Simulation summary

Li2Ni12Si7 (space group P-6) by r2SCAN, for the best-conducting or the mean polarisation (remark: above a zero of ε1 at 3.78 eV that is too damped to count) → ħω_p of the lowest plasmon (most conductive polarisation or polarisation average) 18.60 eV